| Crystal | Space group | Functional | Result |
|---|---|---|---|
| GaZnLiGeP2S2 | P-4 | hybrid DFT (HSE06) | net magnetic moment 0.00 μB per formula unit |
| CuSe | P-6m2 | DFT (r2SCAN) | total moment μ_tot 0.00 μB per formula unit |
| NbTaC2 | R-3m | DFT (r2SCAN) | total magnetic moment 0.00 μB/formula unit |
| RuVB | Pmma | DFT-PBE | total spin moment 0.00 μB per formula unit |
| Cd2HgMgS4 | I-42m | HSE06+D3 | magnetic moment 0.00 μB/formula unit |
| wurtz-stannite CdAg2GeS4 | - | HSEsol | magnetic moment per formula unit 0.00 μB |
| HgZr4N3 | P63/mmc | DFT-PBEsol | total magnetic moment per formula unit 0.00 μB |
| SnFe3 | Pm-3m | DFT-PBEsol | net magnetic moment 6.89 μB/formula unit |